r²SCAN with HSE06 band edges run on orthorhombic perovskite LaYO3 finished: n-type doping limit (E_CBM − EF) = 0.98 eV
r²SCAN with HSE06 band edges run on BaPd(SO4)2 (C2/m) (remark: only lower bounds) finished: n-type doping limit (E_CBM − EF) = 0.66 eV
r²SCAN+rVV10 with HSE06 band edges run on C14H10Br2Cu2N4 (C2/c) (remark: only lower bounds) finished: n-type doping limit (E_CBM − EF) = 0.02 eV
r²SCAN+rVV10 with HSE06 band edges run on BiPS4 (Ibca) finished: n-type doping limit (E_CBM − EF) = 0.42 eV